L12 Fe3Al (Pm-3m) / r2SCAN+rVV10 / unit-cell volume 47.95 Å³ / number of formula units Z 1
orthorhombic TiSi2P2SeS (Pnma) / DFT (r2SCAN) / volume of the conventional unit cell (28 atoms) 612.9 Å³